Simulation summary

| crystal | space group | functional | remark | minimum same-k energy spacing from the lowest conduction band to the next near the conduction band minimum in HSE06 [eV] |
|---|---|---|---|---|
| InN | - | HSE06 | or more | 3 |
| TlAgO2 | R-3m | HSE06 | or more | 3 |